r2SCAN meta-GGA gives TaTiLaO$_6$ (No. 5) a valence-band hole effective mass at an angle of 12° to c of 2.8 m₀, a hole effective mass at 12° from the normal to the bc plane of 4.6 m₀ and a m$_h$* (∥ b) of 5.1 m₀. r²SCAN + spin-orbit coupling predicts that Na2B2S5 (Pnma) has a valence-band spin-splitting energy of 0.00 meV, a valence-band spin-splitting strength α$_v$ of 0.00 eV Å, a conduction-band spin splitting of 0.00 meV and a CB spin-splitting coefficient α of 0.00 eV Å. r2SCAN meta-GGA predicts that substitutional Os on the Zr site in a-ZrO$_2$ (average over sites, Fermi level at the valence band maximum, referenced to hexagonal close-packed Os and omega-phase Zr) (remark: the same calculation in HSE06 failed its lab check; a learned potential made the glass) has a formation energy in charge state +2 of 6.58 eV, a formation energy in charge state +1 of 7.57 eV, a formation energy in charge state 0 of 9.53 eV, a formation energy in charge state -1 of 12.07 eV and a formation energy in charge state -2 of 15.06 eV. SevenNet-l3i5 (machine-learned potential) predicts that SnIn$_2$SrO$_6$ (No. 148) has an elastic stiffness constant C$_{44}$ of 24.76 GPa, a VRH Poisson's ratio of 0.283, a speed of sound (longitudinal, polycrystalline) of 4.976 km/s, an isotropic aggregate V$_S$ of 2.736 km/s and a Θ$_D$ (elastic) of 358.9 K. r2SCAN meta-GGA gives HfZr4C5 (I4/mmm) an unscreened plasma energy ħω_pl of 3.2 eV, a Fermi-surface rms of the electron group velocity of 0.62 ×10⁶ m/s, a logarithmic average phonon frequency ω$_{log}$ of 40 meV, a ħω̄_2 of 50 meV, an Eliashberg function moment 2∫ω α²F(ω) dω of 480 meV² and an energy below which phonons contribute 50% of the EPC constant λ of 54 meV. r2SCAN meta-GGA gives CrMg$_2$PuH$_8$ (No. 164) a local magnetic moment on Pu of 4.54 μB and a local magnetic moment on Cr of -0.93 μB. r²SCAN+U predicts that Np$_3$ScK$_2$O$_{12}$ (No. 12) has an avg. Bader vol. (K) of 24.1 Å3, an avg. Bader vol. (Sc) of 8.4 Å3, an avg. Bader vol. (Np) of 13.8 Å3 and an avg. Bader vol. (O) of 17.1 Å3. r²SCAN+U shifted to the HSE06 gap predicts that AmNi$_4$O$_8$ (No. 12) has a refractive index n (λ → ∞) of 2.72, an ion-clamped dielectric constant of 7.42, an index of refraction n for 589 nm light of 3.08, a Δn(λ → ∞) of 0.251, a Δn at 589 nm of 0.654 and a photon energy at which the direct absorption coefficient reaches 1 μm⁻¹ of 1.70 eV.